orthorhombic chromium(III) vanadate [Cmcm, orthorhombic] by DFT-HSE06 -> Λ$_{50}$ at 300 K (phonon BTE, HSE06) 75.0 nm, HSE06-BTE ratio of four-phonon to total scattering for heat-conducting modes at T = 300 K 3.2 %, proportion of κ$_{lat}$ remaining with grain-boundary scattering in 50 nm grains at 300 K (HSE06 hybrid functional) 42.2 %